rVV10 predicts that ZrWSe4 (Cm) has a volume of the unit cell of 279.5 Å³, a number of formula units Z of 2 and a volume per atom of 23.29 Å³.
GGA-PBEsol gives In5GaSb6 (P3m1) a volume of the unit cell of 403.6 Å³, a number of atoms in the cell of 12 and a volume per atom of 33.63 Å³.
GGA-PBEsol gives TiSiO4 (I-4m2) a volume of the unit cell of 121.6 Å³ and a number of formula units Z of 2.
r²SCAN+U predicts that RbVMoCl6 (P3m1) has a volume of the unit cell of 279.2 Å³ and a number of atoms in the cell of 9.
HSE06 predicts that ordered ZnSn0.5Ge0.5P2 (I-4) has a volume of the unit cell (16 atoms) of 343.0 Å³ and a volume per atom of 21.44 Å³.
r²SCAN predicts that Ga5AlSb6 (Cm) has a volume of the unit cell of 696.0 Å³, a number of formula units Z of 2 and a volume per atom of 29.00 Å³.
GGA-PBEsol predicts that HfCr2N (Amm2) has a volume of the unit cell of 103.7 Å³, a number of atoms in the cell of 8 and a volume per atom of 12.96 Å³.
PBE+D3(BJ) gives In3Al2GaS3Se3 (Cm) a volume of the unit cell of 1207 Å³ and a number of atoms in the cell of 48.
HSE06 gives CaCrO2 (P4/mmm) a volume of the unit cell of 48.60 Å³, a number of formula units Z of 1 and a volume per atom of 12.15 Å³.
PBE+D3(BJ) gives BiTeI (P21/c) a volume of the unit cell of 458.2 Å³ and a number of formula units Z of 4.
HSEsol+SOC gives SrMgAu2Al2 (P-3m1) a volume of the unit cell (6 atoms) of 126.8 Å³.
r²SCAN predicts that Cu2HgPbSe2Te2 (C2) has a volume of the unit cell (16 atoms) of 452.3 Å³.
GGA-PBE predicts that Hf4AgZnAl2Ga4 (P-1) has a volume of the unit cell (Z = 1) of 207.8 Å³ and a volume per atom of 17.32 Å³.
GGA-PBEsol gives W4Al3 (I4/mmm) a volume of the unit cell of 213.6 Å³ and a number of atoms in the cell of 14.
PBE+U predicts that Cr2Ti2O7 (C2/m) has a volume of the unit cell (Z = 2) of 277.0 Å³.
GGA-PBEsol predicts that Cu3AsS4 (Pmn21) has a volume of the unit cell (16 atoms) of 283.2 Å³ and a volume per atom of 17.70 Å³.
GGA-PBEsol predicts that AgCrS2 (C2/m) has a volume of the unit cell (Z = 2) of 144.0 Å³ and a volume per atom of 18.00 Å³.
r²SCAN+rVV10 gives Cs3Ga9Al4As10 (Pm-3) a volume of the unit cell of 1265 Å³ and a number of formula units Z of 2.
r²SCAN predicts that YAl2GaO6 (R3) has a volume of the unit cell (hexagonal axes) of 300.9 Å³ and a number of formula units Z of 3.
r²SCAN gives Pt3Zn5Sn2 (P-6m2) a volume of the unit cell of 684.0 Å³, a number of formula units Z of 4 and a volume per atom of 17.10 Å³.
r²SCAN gives KBaHfTaO6 (P4/nmm) a volume of the unit cell of 274.4 Å³ and a number of formula units Z of 2.
PET-MAD-S 1.6 (machine-learned potential) gives Zr2As3NS12 (Pm) a volume of the unit cell (Z = 1) of 453.2 Å³.
r²SCAN+rVV10 predicts that Fe2TaS3 (P21/m) has a volume of the unit cell (12 atoms) of 217.1 Å³.
PET-MAD-S 1.6 (machine-learned potential) gives GaAlNSb (Pmm2) a volume of the unit cell (4 atoms) of 73.01 Å³.
GGA-PBEsol gives La4CuIn3 (Pmm2) a volume of the unit cell of 236.3 Å³, a number of formula units Z of 1 and a volume per atom of 29.53 Å³.
GGA-PBEsol predicts that In4Al2N3As3 (P3m1) has a volume of the unit cell (12 atoms) of 233.8 Å³.
r²SCAN+rVV10 gives GdBi5Ge6Te15 (P31m) a volume of the unit cell of 842.9 Å³ and a number of formula units Z of 1.
GGA-PBE predicts that Cs2YIO6 (Fm-3m) has a volume of the unit cell (40 atoms) of 632.8 Å³.
r²SCAN+D3(BJ) predicts that Ag2UO4 (I4/mmm) has a volume of the unit cell (14 atoms) of 212.8 Å³.
optB86b-vdW predicts that PtAgCu2 (P4mm) has a volume of the unit cell of 55.78 Å³ and a number of atoms in the cell of 4.
r²SCAN predicts that CdZnSSe (R3m) has a volume of the unit cell (hexagonal axes) of 575.6 Å³ and a number of formula units Z of 6.
r²SCAN gives Nd2W2O7(TeO3)2 (P-1) a volume of the unit cell (Z = 2) of 530.9 Å³.